Simulation summary

orthorhombic PbBr2 | r²SCAN+rVV10 | rms displacement of Pb along the a axis at 298 K: 0.172 angstrom | b-axis RMS displacement of Pb at 298 K: 0.160 angstrom | square root of the c-axis mean-square displacement (MSD) of Pb at 298 K: 0.156 angstrom | rms displacement of Br along the a axis at 298 K: 0.147 angstrom | b-axis RMS displacement of Br at 298 K: 0.140 angstrom | square root of the c-axis mean-square displacement (MSD) of Br at 298 K: 0.143 angstrom